crystal & space group & system & theory & remark & result & observed \\
\hline
AuInSe2 & R-3m & - & r2SCAN meta-GGA & - & mean atomic volume 28 Å^3/atom & - \\
C11H7AuIN & P-1 & at 4 GPa & r2SCAN+D3(BJ) & without LO-TO splitting & highest optical phonon frequency at Γ 3246 cm^-1 & - \\
AlIn$_5$Sb$_5$As & P3m1 & - & r2SCAN meta-GGA & without LO-TO splitting & highest optical phonon frequency at Γ 312 cm^-1 & - \\
Pb2SiGe2 & Cm & - & r2SCAN meta-GGA & - & E$_f$ 0.2 eV atom⁻¹ & - \\
zirconium molybdenum boride ZrMoB$_2$ & Amm2 & - & r2SCAN meta-GGA & - & zirconium 4d density of states at the Fermi energy per eV per zirconium atom 0.20; molybdenum 4d density of states at the Fermi energy per eV per molybdenum atom 0.30; boron 2p density of states at the Fermi energy per eV per boron atom 0.035 & - \\
iron rhodium silicide FeRh$_4$Si$_2$ & R$\bar{3}$m & Zn$_\text{Fe}$ defect, 1 of 4 replaced & GGA-PBEsol & - & ΔE$_{sub}$ -0.8 eV & - \\
silver cobalt scandium chloride AgCoScCl$_6$ & P$\bar{3}$1c & - & HSE06 hybrid DFT & - & calculated E$_g$^dir 3.82 eV & - \\
HgCuAgSiSe$_4$ & I$\bar{4}$ & v$_\text{Hg}$ defect & r2SCAN with HSE06 band edges & further charges may be stable & unpaired-spin count for q = -1 1; unpaired-spin count for q = -2 0.00 & - \\
palladium tetrafluoride & Fdd2 & F$_\text{i}$ defect & r2SCAN with HSE06 band edges & - & ε(+1/0) − E$_v$ 1.01 eV; E$_c$ − ε(+1/0) 1.97 eV; ε(0/−1) − E$_v$ 2.36 eV; E$_c$ − ε(0/−1) 0.62 eV & - \\
B$_4$TeO$_8$ & C2/c & - & r2SCAN meta-GGA & - & rms displacement u$_{rms}$ of O along [100] at T = 298 K 0.068 Å; u$_{rms}$(O) along b at 298 K 0.066 Å; rms thermal displacement of O atoms parallel to c at 298 K 0.066 Å & - \\
TaPd9Sn2 & P4/mmm & - & r2SCAN meta-GGA & - & interband ε$_2$ at 0.5 eV 34; interband ε$_2$ at 0.75 eV 47; interband ε$_2$ at 1 eV 34; interband ε$_2$ at 1.25 eV 42; interband ε$_2$ at 1.5 eV 52; interband ε$_2$ at 2 eV 34 & - \\
Fr2AgInF6 & Fm-3m & - & r2SCAN meta-GGA & - & elastic shear modulus 13.8 GPa; Young's modulus of elasticity 37.6 GPa; Poisson's ratio (μ) 0.37; D$_{calc}$ 6.81 g/cm3; hydrostatic bulk modulus 47.1 GPa; universal anisotropic index 0.08 & - \\
SrV3O7 & Pnma & - & r2SCAN+U & - & V$_{zz}$ at the Sr nucleus 6.65 ×10²¹ V/m²; asymmetry parameter of the electric field gradient at Sr 0.81; magnitude of C$_Q$(Sr) 49.0 MHz; max. NQR freq. (Sr) 7.71 MHz & - \\
zinc-blende ZnS & F$\bar{4}$3m & (Cl$_\text{S}$ + Al$_\text{Zn}$) complex & r2SCAN meta-GGA & Al_Zn–Cl_S(+2) is lower with its parts further apart; the host may rearrange around Al_Zn–Cl_S(0) & ε(+2/0) − E$_v$ 2.20 eV & - \\
C$_{18}$H$_8$Mn$_2$O$_6$ & P2$_1$/c & - & r2SCAN+rVV10 & - & mean atomic volume 12 Å^3/atom & - \\
Ca2IrO4 & Pbca & - & r2SCAN meta-GGA & - & a-axis electron effective mass 7.4 m_0; electron effective mass along b 8.9 m_0; effective mass of electrons along the crystallographic c axis 22 m_0 & - \\
manganese nickel germanide MnNi$_2$Ge$_3$ & Cmmm & - & r2SCAN meta-GGA & - & DOS at E$_F$ 0.53 per eV per atom & - \\
Sr2AgZnF8 & P-1 & - & r2SCAN meta-GGA & - & E$_f$ -3.0 eV atom⁻¹ & - \\
WZ aluminum arsenide & - & -2% [0001] uniaxial strain & GGA-PBEsol & - & ε(0) 11 & unstrained AlAs (F-43m): static permittivity 10.06 (300 K) \\
bismuth gallium oxide BiGaO$_3$ & P2$_1$/c & (001) face, slab thickness = 11.3 Å & HISS+SOC & - & calculated minimum vertical band gap 4.464 eV & - \\
intermetallic Hf$_4$CoNi & I422 & - & r2SCAN meta-GGA & - & μ$_{0M}$ 0.12 T; P(E$_F$) -29 % & - \\
lanthanum gold selenide La$_5$AuSe$_8$ & I$\bar{4}$ & - & r2SCAN+rVV10 & - & DOS effective mass m$_d$* of the conduction band 1.7 m_0; conduction-band effective DOS at room temperature 5.5e+19 per cm³; energy separation between the two lowest conduction bands 0.03 eV; hole effective mass m$_p$* 0.99 m_0; hole density-of-states effective mass 2.6 m_0; valence-band effective DOS at room temperature 1.1e+20 per cm³ & - \\
4H-SiC & P63mc & W on Si's site, site 2a at 0 0 0 & r2SCAN with HSE06 band edges & - & unpaired-spin count for q = +2 0.00; unpaired-spin count for q = +1 1; unpaired-spin count for q = 0 2 & - \\
BaSr2Mg & I4/mmm & - & r2SCAN meta-GGA & - & cohesive energy per atom 1.86 eV atom⁻¹; D$_{calc}$ 2.84 g/cm3 & - \\
BaMnSe$_2$O$_8$ & R$\bar{3}$ & at a temperature of 300 K & r2SCAN+U & - & cubic force at classical thermal amplitudes (% of harmonic) 15; % of heat-carrying phonon scattering from 4ph processes 12; percent of lattice heat conduction due to interband phonon tunneling 17 & - \\
Co$_2$CrV$_3$P$_6$O$_{24}$ & P1 & - & r2SCAN+U & - & E$_f$ -2.4 eV atom⁻¹ & - \\
cerium plutonium oxide Ce$_6$PuO$_{12}$ & R$\bar{3}$ & - & r2SCAN+U & - & Ce 5d orbital occupancy per atom 1.3; centroid of the occupied Ce 5d PDOS (E$_F$ = 0) -4.48 eV; Ce 4f orbital occupancy per atom 1.1; Pu 6d orbital occupancy per atom 1.4; centroid of the occupied Pu 6d PDOS (E$_F$ = 0) -4.75 eV & - \\
potassium sodium copper bromide K$_3$Na$_3$CuBr$_8$ & C2/m & - & HSE06 hybrid DFT & - & calculated E$_g$^dir 1.87 eV & - \\
largely disordered AlHf on amorphous Al2O3 with 7 O/nm² between them & - & - & r2SCAN with HSE06 band edges & a learned potential made the glass; doubtful & hole Schottky barrier 4.938 eV & - \\
NaF (100) on top of AgCu$_2$PS$_4$ (110) & - & - & r2SCAN+rVV10 & - & work of separation W$_{sep}$ 0.231 J/m²; minimum interfacial distance 2.57 Å; interface dipole (ID) -0.503 eV & - \\
Sn3Ge & P-4m2 & - & HSE06 hybrid DFT & - & bandgap calculated with spin–orbit coupling (SOC) 0.00 eV & - \\
NaSi2N3 & Cmc21 & - & r2SCAN meta-GGA & - & bulk modulus B$_0$ 200 GPa & - \\